DFT results

GaInPd2Sr [P4/nmm] | r2SCAN | absolute value of eQV_zz/h at the indium nucleus 64.7 MHz | highest In NQR frequency 10.8 MHz | zz component of the Ga electric-field-gradient tensor in its principal axis system -3.00 ×10²¹ V/m² | η of the EFG at Ga 0.00 | absolute value of eQV_zz/h at the gallium nucleus 12.4 MHz | highest Ga NQR frequency 6.21 MHz
Zn2Ni3Nb [P4/mmm] | r2SCAN | absolute value of eQV_zz/h at the zinc nucleus 0.674 MHz | highest Zn NQR frequency 0.202 MHz